First-principles data

## Zr<sub>3</sub>Fe<sub>4</sub>Sn<sub>4</sub> (Pnma, no. 62)
r2SCAN+DMFT at 600 K with a fixed double counting results
magnetic ions' share of the states at the poorer edge of the gap by DMFT, taken as 0 if there is no gap or a wide band sets it: 0.00 %

## BaCaMg<sub>2</sub>Au<sub>4</sub> (R-3m, no. 166)
DFT-r2SCAN results
unscreened plasma energy of free electrons: 4.91 eV
least unscreened plasma energy over polarisations: 2.93 eV
lowest plasmon: 7.79 eV
plasmonic quality −ε1/ε2 at 633 nm: 0.73
sunlight absorbed by an opaque piece: 34 %
daylight through a 10 nm film: 39 %

## Mg<sub>3</sub>Y<sub>2</sub>Cu (P6<sub>3</sub>/mmc, no. 194), Mg-site Mn, 16.7% Mn doping
optB86b-vdW results
density of states within about 0.4 eV of the Fermi level: 1.040 states/eV per atom
spin polarisation near the Fermi level: -18.04 %
net spin moment of the cell: 2.564 μB
largest spin moment on one atom: 3.289 μB

## Hf2WPt (Fm-3m)
MACE-MPA-0 (machine-learned potential) results
lowest optical phonon at the zone centre (negative if imaginary): 115.2 cm⁻¹

## K<sub>2</sub>Sb<sub>4</sub>O<sub>7</sub> (C2/c, no. 15)
DFT-r2SCAN results
volume: 20.4 Å³/atom

## BaCaSi (P4/nmm, no. 129), for T = 600 K
DFT-r2SCAN results
frequency below which heat is carried (50%): 60 cm-1
frequency below which heat is carried (90%): 175 cm-1

## YRuGa (Pnma, no. 62)
DFT-r2SCAN results
energy of formation: -0.61 eV/atom

## TaMo3 (Fm-3m)
G₀W₀@r2SCAN results
lifetime of electrons at 2 eV by G0W0: 16.2 fs
inelastic mean free path of electrons at 2 eV by G0W0: 7.2 nm
inelastic mean free path of electrons at 5 eV by G0W0: 1.2 nm
lifetime of holes at 2 eV by G0W0: 10.2 fs
inelastic mean free path of holes at 2 eV by G0W0: 4.5 nm

## Ag4Zn4Ga (I4/mmm)
DFT-r2SCAN results
colour CIELAB (L*): 90
colour CIELAB (a*): 0.00
colour CIELAB (b*): 0.00
colour CIELAB (C*): 0.00

## YAs<sub>3</sub>S<sub>6</sub> (P2<sub>1</sub>/m, no. 11)
r2SCAN+rVV10 results
electrons per atom (filled shells, Y 4d): 1.8
electrons per atom (filled shells, As 4s): 1.9
band centre from the valence band top (filled shells, As 4s): -10.33 eV
electrons per atom (filled shells, As 4p): 2.6
electrons per atom (filled shells, S 3p): 4.5
band centre from the valence band top (filled shells, S 3p): -2.93 eV

## NbW<sub>4</sub>(40-1) surface (C2/m, no. 12)
the study of adsorption in HSE06 (starting from r2SCAN's structures) results
adsorption energy of CO by HSE06: -2.537 eV

## Ti<sub>3</sub>Re (Immm, no. 71)
DFT-r2SCAN results
spin polarisation of the current, negative for the minority spin: 0.00 %
lowest plasma frequency of any direction: 3.32 eV
highest plasma frequency of any direction: 4.64 eV
resistivity times mean free path: 11.5 10⁻¹⁶ Ω m²
resistivity times mean free path, along the best axis: 7.6 10⁻¹⁶ Ω m²
resistivity times mean free path, along the worst axis: 16.4 10⁻¹⁶ Ω m²

## K3Sm2YSe6 (C2/m)
DFT-HSE06 results
remark: 4f levels left out
calculated least direct gap: 3.16 eV

## Ag<sub>8</sub>InGaSn<sub>2</sub>Sb<sub>4</sub> (Fmm2, no. 42)
DFT (LDA) results
remark: doubtful: it includes the strain energy of another functional's geometry
energy of formation: 0.10 eV/atom

## LaZnO<sub>2</sub> (Amm2, no. 38)
DFT-r2SCAN results
calculated band gap: 0.00 eV

## Ti<sub>3</sub>Ir<sub>2</sub>Zn<sub>2</sub> (Cmmm, no. 65)
DFT-r2SCAN results
elastic constant (C11): 265 GPa
elastic constant (C12): 132 GPa
elastic constant (C13): 142 GPa
elastic constant (C22): 298 GPa
elastic constant (C23): 71.6 GPa
elastic constant (C33): 280 GPa